Computed values

Compound	Symmetry	Theory	Splitting of the top two valence bands [eV]
CsHo3Te5	Pnma	r²SCAN+rVV10	0.00